DFT results

Compound & Space group & Theory & Remark & Formation energy from the elements [eV atom⁻¹] & measured \\
\hline
AsAl2BN4 & Cm & PBE+D3 & doubtful: it includes the strain energy of another functional's geometry & -0.5 & - \\
SnBH3S & P3m1 & r²SCAN+rVV10 & - & -0.1 & - \\
TaBi$_{2}$LaO$_{7}$ & Imma, orthorhombic & r²SCAN & - & -2.4 & - \\
MnCl$_{3}$ & C2/c, monoclinic & r²SCAN+rVV10 & - & -1.3 & - \\
CuCrO(PO4) & C2/c & r²SCAN+U & - & -2.1 & - \\
RbTl2SbF6 & P1 & r²SCAN+rVV10 & - & -2.4 & - \\
BaRb$_{3}$HTe$_{2}$ & I4mm, tetragonal & r²SCAN & - & -1.2 & - \\
Hg$_{4}$Rb$_{3}$Ge$_{3}$F$_{19}$ & C2/m, monoclinic & HSE06 & - & -2.3 & - \\
B$_{2}$S$_{3}$ & Cm, monoclinic & r²SCAN & - & -0.5 & B2S3 (phase not stated): formation enthalpy = -252 kJ/mol (298 K) \\
Al$_{14}$Ca$_{12}$O$_{33}$ & P1, triclinic & r²SCAN & - & -3.3 & Al14Ca12O33 (I-43d): formation enthalpy = -19430 kJ/mol, or -3.4132 eV/atom (298 K) \\
Na$_{7}$S$_{2}$Cl$_{3}$ & P3m1, trigonal & r²SCAN+rVV10 & - & -1.6 & - \\
CaBr$_{2}$O$_{4}$ & Fddd, orthorhombic & r²SCAN & - & -0.8 & - \\
LiPo & Fm$\bar{3}$m, cubic & r²SCAN+rVV10 & - & -0.5 & - \\
AuNi$_{2}$Ir & Pmmm, orthorhombic & PBE & - & 0.1 & - \\
NbTa3 & P4/mmm & SevenNet-0 (machine-learned potential) & - & 0.0 & - \\
Pd2ZnH2 & I4/mmm & r²SCAN & - & -0.1 & - \\
C$_{7}$H$_{4}$NCl & Pmm2, orthorhombic & r²SCAN+D4 & - & 0.2 & - \\
BaHfB$_{2}$O$_{6}$ & R$\bar{3}$m, rhombohedral & r²SCAN & - & -3.2 & - \\
TaMoN2 & P-6m2 & r²SCAN & - & -0.8 & - \\
InMgAgBr$_{6}$ & P312, trigonal & optB86b-vdW & - & -0.9 & - \\
Be$_{6}$NiFe & Pmmm, orthorhombic & r²SCAN & - & -0.2 & - \\
beta-MoB & Cmcm, orthorhombic & PBE & - & -0.5 & MoB (phase not stated): formation enthalpy = -21 kcal/mol (298 K) \\
Pb$_{2}$Cs$_{2}$Si$_{4}$O$_{11}$ & C2, monoclinic & r²SCAN & - & -2.5 & - \\
YPS$_{4}$ & I$\bar{4}$, tetragonal & PET-OMat-S+D3(BJ) (machine-learned potential) & - & -1.0 & - \\
Zr$_{2}$MgBr$_{6}$ & P$\bar{3}$m1, trigonal & rev-vdW-DF2 & - & -1.4 & - \\
CrICl$_{2}$ & C2/m, monoclinic & r²SCAN+U+rVV10 & - & -1.1 & CrICl2 (phase not stated): formation enthalpy = -100 kcal/mol (298 K) \\
Re$_{2}$B & I4/mcm, tetragonal & r²SCAN & - & -0.2 & - \\
Ce3Co8P6 & Cmmm & r²SCAN & - & -0.9 & - \\
Hg$_{2}$O & P$\bar{1}$, triclinic & rVV10 & - & -0.2 & - \\
Sn$_{2}$LiRbTe$_{3}$ & R3m, rhombohedral & r²SCAN+rVV10 & - & -0.7 & - \\
ilmenite TiNiO$_{3}$ & R$\bar{3}$, rhombohedral & r²SCAN & - & -2.5 & formation enthalpy = -1201 kJ/mol (298 K) \\
CaInAlTe4 & I-4 & HSEsol & - & -0.8 & - \\